Crystal	Space group	Case	Functional	Remark	Result	expt.
HoCu4In	F-43m	-	r2SCAN meta-GGA	-	electrons per atom (filled shells, In 5p) 2.8; band centre from the Fermi level (filled shells, In 5p) -2.87 eV	-
FrGdCuS3	Cmcm	-	r²SCAN+rVV10	-	nearest neighbours (Cu–S) 2.28 Å; nearest neighbours (Gd–S) 2.72 Å; nearest neighbours (Fr–S) 3.62 Å	-
RbNi2P2 (rubidium nickel phosphide)	C2/m	-	r2SCAN meta-GGA	-	root-mean-square Fermi velocity 5.40 10⁵ m/s; plasma frequency along a 4.39 eV; plasma frequency along b 3.41 eV; plasma frequency along c 1.48 eV; ratio of the middle to the lowest plasma frequency 5.4	-
MgCdS2	P3m1	holes	HSE06 with spin–orbit coupling	-	highest power factor over relaxation time (300 K) 11 ×10¹⁰ W/(m K² s); highest power factor over relaxation time (600 K) 29 ×10¹⁰ W/(m K² s); highest power factor over relaxation time (900 K) 49 ×10¹⁰ W/(m K² s)	-
AgMg2InS4 (silver magnesium indium sulfide)	I-42m	antisite In on the Mg sublattice	r²SCAN with HSE06 band edges	further charges may be stable	unpaired electrons (charge +1) 0.00; unpaired electrons (charge 0) 1	-
NaNbS2 (sodium niobium sulfide)	P6_3/mmc	-	r²SCAN with spin–orbit coupling	The undoped crystal's own electrons and holes change the coefficient by 10 μV/K or more up to 10¹⁹ per cm³ at 900 K, and the second set's often at heavier doping and lower temperature too. Those values hang on the gap, and on giving electrons and holes the same relaxation time. r2SCAN usually makes a gap too narrow. HSE06 gives these bands a gap of 1.12 eV	undoped Seebeck coefficient (a, 600 K) -24 μV/K	-
La1 P1 Se1 Sr1	R3m	+1.6% biaxial strain in the (0001) plane, other dimensions held	DFT (PBEsol)	without LO-TO splitting	highest zone-center phonon frequency 230 cm-1	-
Sn4As6P	Cc	-	r²SCAN+rVV10	-	resistivity times mean free path along worst axis 152 ×10⁻¹⁶ Ω m²	-
Co4SnSe8	F-43m	-	r2SCAN meta-GGA	-	electronic permittivity 17.8; ionic permittivity 0.57; refractive index 4.22; birefringence 0.000; reflectance below the gap 0.381; electronic polarisability 55.1 Å³ per formula unit	-
TiPd3In intermetallic	C2/c	-	r2SCAN meta-GGA	-	permittivity at 633 nm (ε1) 1.9; permittivity at 633 nm (ε2) 23	-
Rh3InPbS2 (rhodium indium lead sulfide)	R-3m	hole carriers	r²SCAN with spin–orbit coupling	The undoped crystal's own electrons and holes change the coefficient by 10 μV/K or more up to 10²¹ per cm³ at 300 K, up to 10²¹ at 600 K and up to 10²¹ at 900 K, and the second set's often at heavier doping and lower temperature too. Those values, of which some even have their sign reversed, hang on the overlap, and on giving electrons and holes the same relaxation time. r2SCAN can close a real gap. HSE06 gives these bands no gap	Seebeck coefficient at 300 K (doping 1e+18 per cm³) -15 μV/K; Seebeck coefficient at 300 K (doping 1e+19 per cm³) -15 μV/K; Seebeck coefficient at 300 K (doping 1e+20 per cm³) -14 μV/K; Seebeck coefficient at 300 K (doping 1e+21 per cm³) 14 μV/K	-
Eu4OCl6	P63mc	at 300 K	r²SCAN+rVV10	-	frequency below which heat is carried in 100 nm grains (50%) 28 cm-1; frequency below which heat is carried in 100 nm grains (90%) 100 cm-1	-
amorphous Te37Sb34Ge29	-	-	r²SCAN+rVV10	a learned potential made the glass	density 5.765 g/cm³; Young's modulus 29.999 GPa; mean coordination 3.017; mean bond length 2.757 Å; formation energy 0.077 eV/atom	-
Ca3F7	C2/m	-	HSE06 hybrid DFT	-	sizes of the largest moments within atomic spheres (F) 0.68 μB	-
La4NiSi5O18	Pm	-	r2SCAN meta-GGA	the magnetic order is undecided	largest atomic moment 2.02 μB; magnetisation 0.12 T; lead of parallel spins over the best other order 0.0 meV per magnetic atom	-
orthorhombic FeSi2	-	W atom occupying a Fe lattice site (site 1 of 2), 12.5% W	DD-PBE0	-	computed widest gap near the Fermi level 0.463 eV; computed gap between filled and empty levels 0.463 eV	undoped FeSi2 (orthorhombic β, Cmce): band gap = 0.85 eV (298 K, direct)